DFT results

formula; space group; functional; result
K2InCrBr6; P21/c; r2SCAN+U+rVV10; unit cell volume (Z = 2) 621.4 Å³
Mg3TaO5; Cm; DFT (r2SCAN); unit cell volume (144 atoms) 1554 Å³